IrCu$_{3}$ intermetallic [P$\bar{6}$m2, No. 187] was studied in mBEEF, where its unit-cell volume (4 atoms) equals 48.82 Å³. Au$_{2}$GaSn$_{2}$ intermetallic [Cmc2$_{1}$, No. 36] was studied in HSE, where its unit-cell volume equals 484.3 Å³ and its number of atoms in the cell equals 20. Within r²SCAN, NaLa intermetallic [P$\bar{3}$m1, No. 164] is found to have a unit-cell volume (10 atoms) of 377.7 Å³. Within SCAN+rVV10, ZrS2 [C2/m] is found to have a unit-cell volume of 276.6 Å³, a number of atoms in the cell of 12 and a volume per atom of 23.05 Å³. NaLa(SO$_{4}$)$_{2}$·H$_{2}$O [P3$_{1}$21, No. 152] was studied in r²SCAN, where its unit-cell volume equals 561.6 Å³ and its number of formula units Z equals 3. ZrGa intermetallic [P4/mmm, No. 123] was studied in BEEF-vdW, where its unit-cell volume equals 38.02 Å³ and its number of formula units Z equals 1. B$_{2}$NP [Pmc2$_{1}$, No. 26] was studied in GGA-PBEsol, where its unit-cell volume (8 atoms) equals 68.63 Å³. Within r²SCAN, Y3Fe2Co7 [R-3m] is found to have a unit-cell volume (hexagonal axes, 36 atoms) of 534.2 Å³. MnCoZn$_{4}$ intermetallic [P4/mmm, No. 123] was studied in HSE (remark: doubtful), where its unit-cell volume (Z = 1) equals 86.26 Å³ and its volume per atom equals 14.38 Å³. W2Cr3Si [Amm2] was studied in HSEsol, where its unit-cell volume equals 151.7 Å³, its number of atoms in the cell equals 12 and its volume per atom equals 12.64 Å³. Within PET-OMat-S (machine-learned potential), VNbO$_{4}$ (vanadium niobium oxide) [I$\bar{4}$m2, No. 119] is found to have a unit-cell volume (12 atoms) of 155.0 Å³. Within r²SCAN, KYS2 [P63/mmc] is found to have a unit-cell volume (Z = 2) of 207.2 Å³ and a volume per atom of 25.91 Å³. CsPbIBr$_{2}$ [P4/mmm, No. 123] was studied in PBE+D3, where its unit-cell volume (5 atoms) equals 223.6 Å³. KNi$_{2}$(PO$_{4}$)$_{2}$ [R$\bar{3}$, No. 148] was studied in r²SCAN, where its unit-cell volume (hexagonal axes) equals 489.8 Å³ and its number of atoms in the cell equals 39. Within r²SCAN, wurtzite-derived ZnSiN$_{2}$ is found to have a unit-cell volume (16 atoms) of 164.3 Å³. Within vdW-DF3-opt2, Zr4Ta4Se3S [I4mm] is found to have a unit-cell volume of 464.9 Å³, a number of formula units Z of 2 and a volume per atom of 19.37 Å³. Within r²SCAN, Co$_{3}$Be$_{2}$Si (cobalt beryllium silicide) [Fd$\bar{3}$m, No. 227] is found to have a unit-cell volume of 946.6 Å³, a number of atoms in the cell of 96 and a volume per atom of 9.860 Å³. Within GGA-PBEsol, Cs4ZnAs2 [R-3m] is found to have a unit-cell volume (hexagonal axes, Z = 3) of 917.0 Å³ and a volume per atom of 43.67 Å³. RuGe [Pnma] was studied in r²SCAN, where its unit-cell volume equals 117.6 Å³ and its number of atoms in the cell equals 8. Ra$_{2}$SrTeO$_{6}$ [I4/m, No. 87] was studied in GGA-PBEsol, where its unit-cell volume equals 323.2 Å³, its number of formula units Z equals 2 and its volume per atom equals 16.16 Å³. Within r²SCAN, NdCoAl4 [Pmma] is found to have a unit-cell volume (Z = 2) of 210.4 Å³ and a volume per atom of 17.53 Å³. Within r²SCAN, CsNa$_{2}$Sc$_{3}$Se$_{6}$ (cesium sodium scandium selenide) [Cm, No. 8] is found to have a unit-cell volume (24 atoms) of 626.5 Å³. Within r²SCAN, PrNi2Ge2 [I4/mmm] is found to have a unit-cell volume (Z = 2) of 168.9 Å³. HfP$_{2}$ (hafnium phosphide) [P4/nmm, No. 129] was studied in SevenNet-l3i5 (machine-learned potential), where its unit-cell volume (Z = 2) equals 97.43 Å³. AlGa3N4 [P3m1] was studied in GGA-PBE, where its unit-cell volume equals 94.46 Å³, its number of formula units Z equals 1 and its volume per atom equals 11.81 Å³. Within r2SCAN+rVV10, La$_{2}$SnS$_{5}$ (lanthanum tin sulfide) [Pbam, No. 55] is found to have a unit-cell volume (Z = 2) of 359.8 Å³ and a volume per atom of 22.49 Å³. Within HSE06+D3, stibioclaudetite (SbAsO$_{3}$) is found to have a unit-cell volume of 310.0 Å³, a number of formula units Z of 4 and a volume per atom of 15.50 Å³. V2NiRh [Cmcm] was studied in MACE-MPA-0 (machine-learned potential), where its unit-cell volume (16 atoms) equals 208.2 Å³. Within PET-OMAD-S (machine-learned potential), In$_{3}$PSb$_{2}$ [I4/mmm, No. 139] is found to have a unit-cell volume of 302.3 Å³ and a number of atoms in the cell of 12. Ti$_{2}$MnPd$_{2}$CoAl$_{2}$ [P$\bar{4}$m2, No. 115] was studied in HSE (remark: doubtful), where its unit-cell volume equals 110.2 Å³ and its number of atoms in the cell equals 8. Tl$_{4}$BaSI$_{4}$ [I4/m, No. 87] was studied in r²SCAN, where its unit-cell volume equals 832.8 Å³, its number of formula units Z equals 2 and its volume per atom equals 41.64 Å³. Within r²SCAN, LuYO2(O2) [Cm] is found to have a unit-cell volume of 150.0 Å³ and a number of formula units Z of 2.